Na3TlNp2Te6 (C2/m) by r2SCAN+rVV10 → unit cell volume 783.6 Å³, number of atoms in the cell 24, volume per atom 32.65 Å³
fluorite HfO2 by PBEsol (remark: doubtful) → unit cell volume (Z = 4) 126.5 Å³